wolframite-type MoNiO₄ (space group P2/c), iridium-for-nickel substitution, substituted fraction x = 1/4 | r2SCAN+rVV10 (remark: not the ground state; doubtful: it includes the strain energy of another functional's geometry) | substitutional energy: 2.23 eV
Y3MnAl3Si2 (space group P-62m), Sc substituting for Y, 1 in 9 | DFT-LDA (remark: not the ground state; doubtful: it includes the strain energy of another functional's geometry) | substitutional energy: 0.14 eV
epsilon-InSe (space group P-6m2), Ir substituting for In (site 2 of 2), 1 in 16 | vdW-DF3-opt2 (remark: doubtful) | substitutional energy: 2.52 eV
SiSn (space group C2), antimony-for-tin substitution (site 3 of 5), substituted fraction x = 1/15 | GGA-PBEsol (remark: doubtful) | substitutional energy: 0.43 eV